Calculated properties

Compound & Symmetry & Theory & Remark & Result \\
\hline
Sc23TaTe12S24 & Pmm2 & HSEsol & - & unit cell volume (60 atoms) 1450 Å³; volume per atom 24.16 Å³ \\
ordered RuGe₀.₂₅Si₀.₇₅ & R3 & r2SCAN+rVV10 & - & unit cell volume (hexagonal axes) 318.9 Å³; number of atoms in the cell 24; volume per atom 13.29 Å³ \\
Bi₃Te₂Se₂ & C2/m & r2SCAN+rVV10 & - & volume of the conventional unit cell 461.2 Å³; number of atoms in the cell 14 \\
V3WRh8 & C2/m & DFT (PBEsol) & doubtful: it relaxed to a cell whose proportions differ from the given one's by over 8% & cell volume V (24 atoms) 325.4 Å³; volume per atom 13.56 Å³ \\
KNaPuCl₆ & Cm & DFT (r2SCAN) & doubtful: the cell isn't fully relaxed & volume of the conventional unit cell 528.3 Å³; number of formula units Z 2 \\
Pd₃In₂Sn₃ & R-3m & DFT (r2SCAN) & - & cell volume V (hexagonal axes, Z = 3) 493.4 Å³ \\
AuBiS₂ & R-3m & SevenNet-0 (machine-learned potential) & - & unit cell volume (hexagonal axes) 259.8 Å³; number of atoms in the cell 12; volume per atom 21.65 Å³ \\
Sr₂Pt₄Ga₃Sn & P-4m2 & DFT (r2SCAN) & - & unit cell volume (Z = 1) 206.0 Å³ \\
TaSe₂ & P4₂/mnm & SevenNet-l3i5 (machine-learned potential) & - & unit cell volume (Z = 2) 141.9 Å³ \\
Pd9In2Sn & P-3m1 & hybrid DFT (HSE06) & - & cell volume V 192.2 Å³; number of atoms in the cell 12; volume per atom 16.01 Å³ \\
Sc₃B₄Sb & P-6m2 & DFT (r2SCAN) & - & unit cell volume 104.0 Å³; number of atoms in the cell 8; volume per atom 13.00 Å³ \\
TlBa₂Hf₂TaO₉ & P-3m1 & DFT (r2SCAN) & - & conventional cell volume 212.6 Å³; number of atoms in the cell 15 \\
Be₂H₂O & I-4m2 & DFT (r2SCAN) & - & cell volume V (Z = 2) 79.70 Å³ \\
CuMg₅Sn₁₁TaO₃₀ & Cm & hybrid DFT (HSE06) & - & unit cell volume 1246 Å³; number of atoms in the cell 96; volume per atom 12.98 Å³ \\
Ta₂V₃Ga & P6₃/mmc & DFT (r2SCAN) & - & cell volume (12 atoms) 178.7 Å³ \\
Ta₂Ni₄AlGe₅ & I4/mmm & HSEsol & - & unit cell volume 319.8 Å³; number of formula units Z 2 \\
SnReTe₄ & P-6m2 & optB88-vdW & - & unit-cell volume 182.4 Å³; number of formula units Z 1 \\
CuAu₅ & P4/mmm & DFT (r2SCAN) & - & volume of the conventional unit cell (Z = 1) 99.60 Å³ \\
Mg₅InGa & P4/mmm & DFT (r2SCAN) & - & conventional cell volume (Z = 1) 157.1 Å³ \\
NaLiZn₃Te₄ & P-43m & WC & - & unit cell volume (9 atoms) 244.0 Å³; volume per atom 27.11 Å³ \\
Li₁₅Cu₈Si₈ & R-3m & DFT (r2SCAN) & - & unit cell volume (hexagonal axes) 1135 Å³; number of atoms in the cell 93 \\
CsAlTe2 & C2/c & hybrid DFT (HSE06) & - & conventional cell volume 685.9 Å³; number of formula units Z 4 \\
Si2GeSn & P-4m2 & SCAN & - & cell volume 96.81 Å³; number of atoms in the cell 4 \\
Rh2BiSb & P-6m2 & DFT (PBEsol) & - & conventional cell volume 78.84 Å³; number of atoms in the cell 4; volume per atom 19.71 Å³ \\
TiV₂CN₂ & P-6m2 & DFT (r2SCAN) & doubtful & unit-cell volume (6 atoms) 54.93 Å³ \\
CsKAl2Te4 & C2 & PET-OMAD-S (machine-learned potential) & - & conventional cell volume 603.2 Å³; number of atoms in the cell 16; volume per atom 37.70 Å³ \\
Na2PdO2 & Immm & r2SCAN+rVV10 & - & unit cell volume (Z = 2) 125.7 Å³ \\
BaSrSn6 & Fm-3m & PET-MAD-S 1.6 (machine-learned potential) & - & volume of the conventional unit cell 951.2 Å³; number of formula units Z 4 \\
LaO₂ & Fm-3m & DFT (r2SCAN) & - & unit cell volume 188.6 Å³; number of atoms in the cell 12 \\
Mn2FeAuTe4 & P2221 & DFT (r2SCAN) & - & volume of the conventional unit cell (Z = 2) 479.8 Å³ \\
Y₆Ge₂TeSe₃ & C2 & DFT (PBEsol) & - & unit cell volume 588.2 Å³; number of atoms in the cell 24 \\
CrNbN₂ & R-3m & DFT (PBEsol) & - & conventional cell volume (hexagonal axes) 113.2 Å³; number of formula units Z 3 \\